First-principles data

corundum-type In2O3 (R-3c, rhombohedral), oxygen vacancy defect, optimal growth conditions for forming the defect
functional: r2SCAN with HSE06 band edges
remark: further charges may be stable
formation energy at the VBM for charge state +2: -3.76 eV
formation energy at the VBM for charge state +1: -1.29 eV
formation energy at the VBM for charge state 0: 1.30 eV

CdHgMg2S4 (I-42m, tetragonal), cadmium vacancy defect, optimal growth conditions for forming the defect
functional: r2SCAN with HSE06 band edges
remark: further charges may be stable
formation energy at the VBM for charge state +4: 0.54 eV
formation energy at the VBM for charge state +3: 0.56 eV
formation energy at the VBM for charge state +2: 0.83 eV
formation energy at the VBM for charge state 0: 2.31 eV
formation energy at the VBM for charge state -1: 3.44 eV
formation energy at the VBM for charge state -2: 4.91 eV

CoBiSe (P2_13, cubic), selenium vacancy defect, optimal growth conditions for forming the defect
functional: r2SCAN with HSE06 band edges
formation energy at the VBM for charge state 0: 2.28 eV

wolframite-type InVO4 (P2/c), Co on In's site, in the growth that favours it most
functional: r2SCAN with HSE06 band edges
remark: further charges may be stable
formation energy at the VBM for charge state +3: -1.61 eV
formation energy at the VBM for charge state +1: -0.12 eV
formation energy at the VBM for charge state 0: 0.96 eV
formation energy at the VBM for charge state -1: 2.74 eV

VMg2N3 (Cmc2_1, orthorhombic), vanadium-site silicon, optimal growth conditions for forming the defect
functional: r2SCAN with HSE06 band edges
remark: further charges may be stable
formation energy at the VBM for charge state 0: 1.65 eV
formation energy at the VBM for charge state -1: 2.52 eV

Rb2Bi2Se3O9F2 (Cm, monoclinic), oxygen-site chlorine, Wyckoff site 4b, x = 0.31, y = 0.22, z = 0.04, growth conditions minimizing the defect formation energy
functional: r2SCAN with HSE06 band edges
remark: further charges may be stable
formation energy at the VBM for charge state +1: -0.42 eV
formation energy at the VBM for charge state 0: 1.62 eV
formation energy at the VBM for charge state -1: 4.24 eV

TiBa4Sb4 (P4_2/nmc, tetragonal), barium vacancy defect, optimal growth conditions for forming the defect
functional: r2SCAN+rVV10 with HSE06 band edges
formation energy at the VBM for charge state +2: 2.53 eV
formation energy at the VBM for charge state +1: 2.92 eV
formation energy at the VBM for charge state 0: 2.71 eV
formation energy at the VBM for charge state -1: 2.83 eV
formation energy at the VBM for charge state -2: 3.20 eV

HgNa4P2 (R-3m, rhombohedral), mercury vacancy defect, optimal growth conditions for forming the defect
functional: r2SCAN+rVV10 with HSE06 band edges
formation energy at the VBM for charge state +2: 0.82 eV
formation energy at the VBM for charge state +1: 0.76 eV
formation energy at the VBM for charge state 0: 1.47 eV
formation energy at the VBM for charge state -1: 2.81 eV
formation energy at the VBM for charge state -2: 4.37 eV

InGeTe3 (R-3, rhombohedral), tellurium-site arsenic, optimal growth conditions for forming the defect
functional: r2SCAN+rVV10 with HSE06 band edges
formation energy at the VBM for charge state +3: 0.62 eV
formation energy at the VBM for charge state +2: 1.36 eV
formation energy at the VBM for charge state +1: 0.51 eV
formation energy at the VBM for charge state 0: 1.32 eV
formation energy at the VBM for charge state -1: 1.37 eV

Ca4Si2O7F2 (P2_1/c, monoclinic), fluorine-site sulfur, Wyckoff position 4e (0.43, 0.51, 0.6), at the chemical potential limit most favorable to the defect
functional: r2SCAN with HSE06 band edges
formation energy at the VBM for charge state 0: 2.97 eV
formation energy at the VBM for charge state -1: 5.22 eV

BeCdTe2 (I-42d, tetragonal), beryllium interstitial, optimal growth conditions for forming the defect
functional: r2SCAN+rVV10 with HSE06 band edges
remark: further charges may be stable
formation energy at the VBM for charge state -4: 13.79 eV

SnGe3O8 (Immm, orthorhombic), oxygen-site chlorine, Wyckoff position 4j (0.5, 0, 0.31), chemical potential limit giving the lowest defect formation energy
functional: r2SCAN with HSE06 band edges
remark: further charges may be stable
formation energy at the VBM for charge state 0: 3.27 eV

V2Sr2O7 (C2/m, monoclinic), vanadium vacancy defect, optimal growth conditions for forming the defect
functional: r2SCAN with HSE06 band edges
formation energy at the VBM for charge state 0: 5.51 eV
formation energy at the VBM for charge state -1: 8.26 eV
formation energy at the VBM for charge state -2: 11.15 eV
formation energy at the VBM for charge state -3: 15.14 eV
formation energy at the VBM for charge state -4: 19.63 eV

AgLa3SiS7 (P6_3, hexagonal), lanthanum-site cerium, optimal growth conditions for forming the defect
functional: r2SCAN with HSE06 band edges
formation energy at the VBM for charge state +1: -0.78 eV
formation energy at the VBM for charge state 0: 0.02 eV
formation energy at the VBM for charge state -1: 3.03 eV

RhPSe (P2_13, cubic), selenium-site sulfur, optimal growth conditions for forming the defect
functional: r2SCAN with HSE06 band edges
formation energy at the VBM for charge state 0: 0.23 eV

Al3BC3 (P6_3cm, hexagonal), boron-site beryllium, growth environment in which the defect forms most readily, lattice site 4b (1/3, 2/3, 0.26)
functional: r2SCAN with HSE06 band edges
formation energy at the VBM for charge state 0: 1.85 eV
formation energy at the VBM for charge state -1: 2.01 eV